AgVTeO$_6$ in P$\bar{3}$1c; r2SCAN + spin-orbit coupling (remark: The undoped crystal's own electrons and holes change the coefficient by 10 μV/K or more up to 10¹⁹ per cm³ at 300 K, up to 10²⁰ at 600 K and up to 10²¹ at 900 K, and the second set's often at heavier doping and lower temperature too. Those values, of which some even have their sign reversed, hang on the gap, and on giving electrons and holes the same relaxation time. r2SCAN usually makes a gap too narrow. HSE06 gives these bands a gap of 1.08 eV); undoped Seebeck coefficient (300 K) -64 μV/K; undoped Seebeck coefficient (600 K) -61 μV/K; undoped Seebeck coefficient (900 K) -57 μV/K
half-Heusler TiRhBi; r2SCAN + spin-orbit coupling (remark: The undoped crystal's own electrons and holes change the coefficient by 10 μV/K or more up to 10¹⁹ per cm³ at 900 K, and the second set's often at heavier doping and lower temperature too. Those values hang on the gap, and on giving electrons and holes the same relaxation time); undoped Seebeck coefficient (600 K) 268 μV/K; undoped Seebeck coefficient (900 K) 240 μV/K
Cu3TaTe3Se in R3m; HSE06 + spin-orbit coupling; undoped Seebeck coefficient (900 K) 419 μV/K
NbIrSi in Pnma; r2SCAN + spin-orbit coupling (remark: The undoped crystal's own electrons and holes change the coefficient by 10 μV/K or more up to 10²¹ per cm³ at 300 K, up to 10²¹ at 600 K and up to 10²¹ at 900 K, and the second set's often at heavier doping and lower temperature too. Those values, of which some even have their sign reversed, hang on the overlap, and on giving electrons and holes the same relaxation time. HSE06 gives these bands no gap); undoped Seebeck coefficient (a, 300 K) -5 μV/K; undoped Seebeck coefficient (a, 600 K) -7 μV/K; undoped Seebeck coefficient (a, 900 K) -6 μV/K; undoped Seebeck coefficient (b, 300 K) -3 μV/K; undoped Seebeck coefficient (b, 600 K) -7 μV/K; undoped Seebeck coefficient (b, 900 K) -10 μV/K
NbP in I4$_1$md; r2SCAN + spin-orbit coupling (remark: The undoped crystal's own electrons and holes change the coefficient by 10 μV/K or more up to 10²⁰ per cm³ at 300 K, up to 10²⁰ at 600 K and up to 10²¹ at 900 K, and the second set's often at heavier doping and lower temperature too. Those values, of which some even have their sign reversed, hang on the overlap, and on giving electrons and holes the same relaxation time. r2SCAN can close a real gap. HSE06 gives these bands no gap); undoped Seebeck coefficient (a, 300 K) -28 μV/K; undoped Seebeck coefficient (a, 600 K) -15 μV/K; undoped Seebeck coefficient (a, 900 K) -12 μV/K; undoped Seebeck coefficient (c, 300 K) -9 μV/K; undoped Seebeck coefficient (c, 600 K) -4 μV/K; undoped Seebeck coefficient (c, 900 K) -18 μV/K
Ba$_2$MgBiSb in Cmc2$_1$; r2SCAN + spin-orbit coupling (remark: The undoped crystal's own electrons and holes change the coefficient by 10 μV/K or more up to 10¹⁸ per cm³ at 900 K, and the second set's often at heavier doping and lower temperature too. Those values hang on the gap, and on giving electrons and holes the same relaxation time. r2SCAN usually makes a gap too narrow. HSE06 gives these bands a gap of 0.82 eV); undoped Seebeck coefficient (a, 600 K) -239 μV/K; undoped Seebeck coefficient (a, 900 K) -210 μV/K; undoped Seebeck coefficient (b, 600 K) 272 μV/K; undoped Seebeck coefficient (b, 900 K) 220 μV/K; undoped Seebeck coefficient (c, 600 K) -108 μV/K; undoped Seebeck coefficient (c, 900 K) -75 μV/K
InSiTe$_3$ in C2/m; r2SCAN + spin-orbit coupling (remark: The undoped crystal's own electrons and holes change the coefficient by 10 μV/K or more up to 10¹⁸ per cm³ at 600 K and up to 10¹⁹ at 900 K, and the second set's often at heavier doping and lower temperature too. Those values, of which some even have their sign reversed, hang on the gap, and on giving electrons and holes the same relaxation time. r2SCAN usually makes a gap too narrow. HSE06 gives these bands a gap of 0.91 eV); undoped Seebeck coefficient (600 K) -23 μV/K; undoped Seebeck coefficient (900 K) -92 μV/K
CuAu-ordered CuInTe2 in P-4m2; HSE06 + spin-orbit coupling; undoped Seebeck coefficient (300 K) -610 μV/K; undoped Seebeck coefficient (600 K) -315 μV/K; undoped Seebeck coefficient (900 K) -218 μV/K
YMoB$_4$ in Pbam; r2SCAN + spin-orbit coupling (remark: The undoped crystal's own electrons and holes change the coefficient by 10 μV/K or more up to 10¹⁸ per cm³ at 300 K, up to 10¹⁹ at 600 K and up to 10²⁰ at 900 K, and the second set's often at heavier doping and lower temperature too. Those values, of which some even have their sign reversed, hang on the gap, and on giving electrons and holes the same relaxation time. r2SCAN usually makes a gap too narrow. HSE06 gives these bands a gap of 0.54 eV); undoped Seebeck coefficient (300 K) 47 μV/K; undoped Seebeck coefficient (600 K) 9 μV/K; undoped Seebeck coefficient (900 K) -14 μV/K
TlInS$_2$ in R$\bar{3}$m; r2SCAN + spin-orbit coupling (remark: The undoped crystal's own electrons and holes change the coefficient by 10 μV/K or more up to 10¹⁸ per cm³ at 900 K, and the second set's often at heavier doping and lower temperature too. Those values hang on the gap, and on giving electrons and holes the same relaxation time. r2SCAN usually makes a gap too narrow. HSE06 gives these bands a gap of 1.21 eV); undoped Seebeck coefficient (600 K) -160 μV/K; undoped Seebeck coefficient (900 K) -121 μV/K
InGeS$_3$ in P$\bar{3}$1m; r2SCAN + spin-orbit coupling; undoped Seebeck coefficient (900 K) -554 μV/K
SrPtGe in P213; r2SCAN + spin-orbit coupling (remark: The undoped crystal's own electrons and holes change the coefficient by 10 μV/K or more up to 10²¹ per cm³ at 300 K, up to 10²¹ at 600 K and up to 10²¹ at 900 K, and the second set's often at heavier doping and lower temperature too. Those values hang on the overlap, and on giving electrons and holes the same relaxation time. HSE06 gives these bands no gap); undoped Seebeck coefficient (300 K) 7 μV/K; undoped Seebeck coefficient (600 K) 14 μV/K; undoped Seebeck coefficient (900 K) 21 μV/K
Bi$_3$AsS$_3$ in P2$_1$/m; HSE06 + spin-orbit coupling; undoped Seebeck coefficient (300 K) 29 μV/K; undoped Seebeck coefficient (600 K) 27 μV/K; undoped Seebeck coefficient (900 K) 10 μV/K
Sr2GeN2 in Cmce; r2SCAN + spin-orbit coupling (remark: The undoped crystal's own electrons and holes change the coefficient by 10 μV/K or more up to 10²⁰ per cm³ at 300 K, up to 10²⁰ at 600 K and up to 10²⁰ at 900 K, and the second set's often at heavier doping and lower temperature too. Those values, of which some even have their sign reversed, hang on the overlap, and on giving electrons and holes the same relaxation time. r2SCAN can close a real gap. HSE06 gives these bands a gap of 0.01 eV); undoped Seebeck coefficient (300 K) -10 μV/K; undoped Seebeck coefficient (600 K) -19 μV/K; undoped Seebeck coefficient (900 K) -20 μV/K
Bi$_3$InO$_7$ in C222$_1$; r2SCAN + spin-orbit coupling (remark: The undoped crystal's own electrons and holes change the coefficient by 10 μV/K or more up to 10¹⁹ per cm³ at 300 K, up to 10²⁰ at 600 K and up to 10²¹ at 900 K, and the second set's often at heavier doping and lower temperature too. Those values, of which some even have their sign reversed, hang on the gap, and on giving electrons and holes the same relaxation time. r2SCAN usually makes a gap too narrow. HSE06 gives these bands a gap of 0.39 eV); undoped Seebeck coefficient (c, 300 K) 66 μV/K; undoped Seebeck coefficient (c, 600 K) 113 μV/K; undoped Seebeck coefficient (c, 900 K) 120 μV/K
Ba$_2$Sb$_2$O$_2$Se$_3$ in C2/m; r2SCAN + spin-orbit coupling (remark: The undoped crystal's own electrons and holes change the coefficient by 10 μV/K or more up to 10¹⁸ per cm³ at 900 K, and the second set's often at heavier doping and lower temperature too. Those values hang on the gap, and on giving electrons and holes the same relaxation time. r2SCAN usually makes a gap too narrow. HSE06 gives these bands a gap of 1.39 eV); undoped Seebeck coefficient (600 K) -63 μV/K
La2BiO5 in P21/c; r2SCAN + spin-orbit coupling (remark: The undoped crystal's own electrons and holes change the coefficient by 10 μV/K or more up to 10²⁰ per cm³ at 300 K, up to 10²⁰ at 600 K and up to 10²¹ at 900 K, and the second set's often at heavier doping and lower temperature too. Those values, of which some even have their sign reversed, hang on the gap, and on giving electrons and holes the same relaxation time. r2SCAN usually makes a gap too narrow. HSE06 gives these bands a gap of 0.11 eV); undoped Seebeck coefficient (300 K) -8 μV/K; undoped Seebeck coefficient (600 K) -4 μV/K; undoped Seebeck coefficient (900 K) -2 μV/K
Ba$_2$ZnSbN in P2$_1$/m; HSE06 + spin-orbit coupling; undoped Seebeck coefficient (best conducting, 600 K) 659 μV/K; undoped Seebeck coefficient (best conducting, 900 K) 452 μV/K; undoped Seebeck coefficient (second, 600 K) -402 μV/K; undoped Seebeck coefficient (second, 900 K) -296 μV/K; undoped Seebeck coefficient (third, 600 K) -195 μV/K; undoped Seebeck coefficient (third, 900 K) -208 μV/K
Cd$_2$OSe in I$\bar{4}$2d; r2SCAN + spin-orbit coupling (remark: The undoped crystal's own electrons and holes change the coefficient by 10 μV/K or more up to 10¹⁸ per cm³ at 300 K, up to 10¹⁹ at 600 K and up to 10²⁰ at 900 K, and the second set's often at heavier doping and lower temperature too. Those values, of which some even have their sign reversed, hang on the gap, and on giving electrons and holes the same relaxation time. r2SCAN usually makes a gap too narrow. HSE06 gives these bands a gap of 0.81 eV); undoped Seebeck coefficient (300 K) -362 μV/K; undoped Seebeck coefficient (600 K) -194 μV/K; undoped Seebeck coefficient (900 K) -148 μV/K
SrCuBi in P6$_3$/mmc; r2SCAN + spin-orbit coupling (remark: The undoped crystal's own electrons and holes change the coefficient by 10 μV/K or more up to 10¹⁹ per cm³ at 300 K, up to 10²⁰ at 600 K and up to 10²⁰ at 900 K, and the second set's often at heavier doping and lower temperature too. Those values, of which some even have their sign reversed, hang on the overlap, and on giving electrons and holes the same relaxation time. r2SCAN can close a real gap); undoped Seebeck coefficient (300 K) -29 μV/K; undoped Seebeck coefficient (600 K) -23 μV/K; undoped Seebeck coefficient (900 K) -21 μV/K
InSiS$_3$ in P$\bar{3}$1m; r2SCAN + spin-orbit coupling; undoped Seebeck coefficient (a, 900 K) -692 μV/K; undoped Seebeck coefficient (c, 900 K) -421 μV/K
chalcopyrite BeSnAs$_2$; r2SCAN + spin-orbit coupling (remark: The undoped crystal's own electrons and holes change the coefficient by 10 μV/K or more up to 10¹⁸ per cm³ at 900 K, and the second set's often at heavier doping and lower temperature too. Those values hang on the gap, and on giving electrons and holes the same relaxation time. r2SCAN usually makes a gap too narrow. HSE06 gives these bands a gap of 1.22 eV); undoped Seebeck coefficient (a, 600 K) -173 μV/K; undoped Seebeck coefficient (a, 900 K) -123 μV/K; undoped Seebeck coefficient (c, 600 K) 541 μV/K; undoped Seebeck coefficient (c, 900 K) 369 μV/K
Sr6N2Te3 in I4/mmm; HSE06 + spin-orbit coupling; undoped Seebeck coefficient (900 K) -373 μV/K
CdInSbS in R3m; HSE06 + spin-orbit coupling; undoped Seebeck coefficient (300 K) 7 μV/K; undoped Seebeck coefficient (600 K) 9 μV/K; undoped Seebeck coefficient (900 K) -2 μV/K